{"compound": "CuO9Se3", "space_group": "#9", "method": "r²SCAN", "volume of the conventional unit cell (Z = 4) [Å³]": 807.6}